| Crystal | Space group | System | Functional | Result |
|---|---|---|---|---|
| Tl(10-10)/1L PbI2 contact | - | - | r2SCAN+rVV10 | unrelaxed interfacial cleavage energy 0.261 J/m2; equilibrium interlayer distance deq 3.23 Å; contact work function 3.66 eV; sheet-induced vacuum level shift 0.0788 eV |
| orthorhombic dicalcium silicide(101) surface | Pnma | terminated by CaSi over Ca | r²SCAN | calculated forbidden gap width at the crystal surface 0.54 eV |